{"formula": "Au₂RhCa₃", "sg": "No. 62", "xc": "r²SCAN", "Ca 3d partial density of states at the Fermi level per eV per Ca atom": 0.32, "Rh 4d partial density of states at the Fermi level per eV per Rh atom": 0.52, "Au 5d partial density of states at the Fermi level per eV per Au atom": 0.058}
{"formula": "AlAu₄Cu₃", "sg": "No. 139", "xc": "r²SCAN", "Cu 3d partial density of states at the Fermi level per eV per Cu atom": 0.11, "Au 5d partial density of states at the Fermi level per eV per Au atom": 0.084, "Al 3p partial density of states at the Fermi level per eV per Al atom": 0.40}
{"formula": "Ir₂Rh₃Co₄", "sg": "No. 12", "xc": "r²SCAN", "Co 3d partial density of states at the Fermi level per eV per Co atom": 0.73, "Rh 4d partial density of states at the Fermi level per eV per Rh atom": 0.63, "Ir 5d partial density of states at the Fermi level per eV per Ir atom": 0.76}
{"formula": "Pt₂MoSi₃", "sg": "No. 26", "xc": "r²SCAN", "Mo 4d partial density of states at the Fermi level per eV per Mo atom": 0.40, "Pt 5d partial density of states at the Fermi level per eV per Pt atom": 0.11, "Si 3p partial density of states at the Fermi level per eV per Si atom": 0.11}
{"formula": "Sc7SbS5", "sg": "Cmcm", "xc": "r²SCAN", "Sc 3d partial density of states at the Fermi level per eV per Sc atom": 1.03, "Sb 5s partial density of states at the Fermi level per eV per Sb atom": 0.009, "Sb 5p partial density of states at the Fermi level per eV per Sb atom": 0.071, "S 3p partial density of states at the Fermi level per eV per S atom": 0.060}
{"formula": "Y2Mg2Pd3", "sg": "C2/m", "xc": "r²SCAN", "Y 4d partial density of states at the Fermi level per eV per Y atom": 1.00, "Pd 4d partial density of states at the Fermi level per eV per Pd atom": 0.13}
{"formula": "LaPtZn2", "sg": "Cmcm", "xc": "r²SCAN", "La 5d partial density of states at the Fermi level per eV per La atom": 0.74, "La 4f partial density of states at the Fermi level per eV per La atom": 0.11, "Pt 5d partial density of states at the Fermi level per eV per Pt atom": 0.14, "Zn 3d partial density of states at the Fermi level per eV per Zn atom": 0.008}
{"formula": "Pd₂Y₆S", "sg": "No. 14", "xc": "r²SCAN", "Y 4d partial density of states at the Fermi level per eV per Y atom": 1.02, "Pd 4d partial density of states at the Fermi level per eV per Pd atom": 0.14, "S 3p partial density of states at the Fermi level per eV per S atom": 0.045}
{"formula": "GaZnCo₂", "sg": "No. 123", "xc": "r²SCAN", "Co 3d partial density of states at the Fermi level per eV per Co atom": 0.89, "Zn 3d partial density of states at the Fermi level per eV per Zn atom": 0.029, "Ga 4s partial density of states at the Fermi level per eV per Ga atom": 0.015, "Ga 4p partial density of states at the Fermi level per eV per Ga atom": 0.14}
{"formula": "Zn₃Ba₄Si", "sg": "No. 25", "xc": "r²SCAN", "Ba 5d partial density of states at the Fermi level per eV per Ba atom": 0.89, "Zn 3d partial density of states at the Fermi level per eV per Zn atom": 0.007, "Si 3p partial density of states at the Fermi level per eV per Si atom": 0.40}
{"formula": "Al₅RhMg", "sg": "No. 123", "xc": "r²SCAN", "Rh 4d partial density of states at the Fermi level per eV per Rh atom": 0.29, "Al 3p partial density of states at the Fermi level per eV per Al atom": 0.24}
{"formula": "Pd₂Ca₃Si₂", "sg": "No. 57", "xc": "r²SCAN", "Ca 3d partial density of states at the Fermi level per eV per Ca atom": 0.21, "Pd 4d partial density of states at the Fermi level per eV per Pd atom": 0.18, "Si 3p partial density of states at the Fermi level per eV per Si atom": 0.42}